Simulation summary

Task: estimate the GGA-PBE result for Sn (Pm-3m).
Answer: unit cell volume 29.43 Å³, number of atoms in the cell 1 and volume per atom 29.43 Å³

Task: estimate the r²SCAN result for LiS₈TaW₃ (P6₃/mmc).
Answer: unit cell volume (Z = 2) 478.7 Å³

Task: estimate the r²SCAN result for Ag₂Se₃Ti (Imm2).
Answer: unit cell volume (Z = 2) 311.5 Å³

Q: What does r²SCAN give for C₃Ta₄ (R3m)?
A: The unit cell volume (hexagonal axes) is 258.1 Å³, the number of formula units Z is 3 and the volume per atom is 12.29 Å³.

Q: What does GGA-PBEsol give for ordered CdSe₀.₂Te₀.₈ (I-4)?
A: The unit cell volume (20 atoms) is 658.6 Å³.

Task: estimate the r²SCAN result for orthorhombic CrO₃Tm.
Answer: unit cell volume 212.4 Å³ and number of atoms in the cell 20

Task: estimate the BEEF-vdW result for B2 YRh (Pm-3m).
Answer: unit cell volume 41.00 Å³, number of atoms in the cell 2 and volume per atom 20.50 Å³

Q: What does r²SCAN give for Co₂Ni₇O₉ (Fm-3m)?
A: The unit cell volume is 1970 Å³ and the number of atoms in the cell is 216.

Q: What does r²SCAN+rVV10 give for AlMg₂ScTe₅ (P3m1)?
A: The unit cell volume is 275.5 Å³ and the number of atoms in the cell is 9.

Q: What does HSE give for Al₃AsPSb (Cm)?
A: The unit cell volume is 578.0 Å³ and the number of formula units Z is 4.

Q: What does MS1 give for Ti2Sb (P63/mmc)?
A: The unit cell volume (6 atoms) is 108.5 Å³.

Task: estimate the r²SCAN+rVV10 result for Te₈V₅ (C2/m).
Answer: unit cell volume 645.1 Å³, number of atoms in the cell 26 and volume per atom 24.81 Å³

Q: What does OFR2 give for AuGa₂LaZn (I-4m2)?
A: The unit cell volume (10 atoms) is 195.9 Å³ and the volume per atom is 19.59 Å³.

Q: What does PET-OMAD-S (machine-learned potential) give for Sr2Cu2Ag (Immm)?
A: The unit cell volume is 231.1 Å³ and the number of atoms in the cell is 10.

Task: estimate the MACE-MPA-0 (machine-learned potential) result for AsLi₃ (Immm).
Answer: unit cell volume 116.5 Å³ and number of atoms in the cell 8

Task: estimate the PET-OMAD-S (machine-learned potential) result for Al₂InSb₃ (Imm2).
Answer: unit cell volume 369.4 Å³ and number of formula units Z 2

Q: What does r²SCAN+rVV10 give for AgI (P-3m1)?
A: The unit cell volume (4 atoms) is 127.5 Å³ and the volume per atom is 31.88 Å³.

Q: What does revTPSS give for O₃RuSb (Pm-3m)?
A: The unit cell volume is 60.40 Å³ and the number of formula units Z is 1.

Task: estimate the GGA-PBEsol result for Co₄GeNi (P-6m2).
Answer: unit cell volume (Z = 1) 65.84 Å³

Q: What does PBE+D3(BJ) give for BiSbTe₃ (C2/m)?
A: The unit cell volume (Z = 4) is 650.6 Å³.

Q: What does GFN1-xTB (tight binding) give for AlGa₂InP₄ (Amm2)?
A: The unit cell volume is 366.5 Å³ and the number of formula units Z is 2.

Task: estimate the WC result for AlInS₂ (P-1).
Answer: unit cell volume 184.0 Å³ and number of formula units Z 2

Q: What does DFT-LDA give for S₄TaTl₃ (I-43m)?
A: The unit cell volume (16 atoms) is 416.2 Å³.

Task: estimate the GGA-PBE result for CsCl-type GdZn.
Answer: unit cell volume (Z = 1) 46.92 Å³

Q: What does DFT-LDA give for 3C-BaO₃Ru (remark: doubtful)?
A: The unit cell volume (Z = 1) is 61.08 Å³ and the volume per atom is 12.22 Å³.

Task: estimate the r²SCAN result for Ti2GeSiO8 (C2/m).
Answer: unit cell volume 228.3 Å³, number of atoms in the cell 24 and volume per atom 9.514 Å³

Q: What does GGA-PBEsol give for Zn (R-3m)?
A: The unit cell volume (hexagonal axes) is 42.48 Å³, the number of atoms in the cell is 3 and the volume per atom is 14.16 Å³.

Task: estimate the GGA-PBEsol result for Sc2AlB5N8 (Cm).
Answer: unit cell volume 280.5 Å³ and number of atoms in the cell 32

Task: estimate the PET-OMat-S (machine-learned potential) result for GeSi7C2 (Imm2).
Answer: unit cell volume 318.3 Å³ and number of formula units Z 2

Task: estimate the rev-vdW-DF2 result for SnO (Pmn21).
Answer: unit cell volume (4 atoms) 76.16 Å³

Task: estimate the MACE-MPA-0 (machine-learned potential) result for ordered ZnS₀.₅Se₀.₅ (P3m1).
Answer: unit cell volume (16 atoms) 351.6 Å³

Task: estimate the GGA-PBEsol result for Ba2SrCa (P4mm).
Answer: unit cell volume 207.4 Å³ and number of formula units Z 1